- YZrCu2Sn2 intermetallic [P-6m2, no. 187]: r2SCAN+SOC unit-cell volume 121.9 Å³, number of formula units Z 1, volume per atom 20.32 Å³
- scandium titanium telluride ScTiTe4 [P2/m, no. 10]: r2SCAN+rVV10 unit-cell volume (Z = 1) 172.3 Å³
- V3Cr intermetallic [Fm-3m, no. 225]: PBEsol unit-cell volume (Z = 4) 198.3 Å³
- Sr5CaCd4 intermetallic [P4/mmm, no. 123]: r2SCAN unit-cell volume 361.2 Å³, number of formula units Z 1
- MgZr4Zn [P4/mmm]: PBEsol unit-cell volume 125.0 Å³, number of formula units Z 1
- TaTeF2 [P4/mmm, no. 123]: PBEsol unit-cell volume (Z = 1) 87.53 Å³
- HfVW2O10 [Cm]: r2SCAN unit-cell volume 373.3 Å³, number of atoms in the cell 28
- CrO2Cl2 [Fmm2, no. 42]: PBE unit-cell volume 659.2 Å³, number of formula units Z 4, volume per atom 32.96 Å³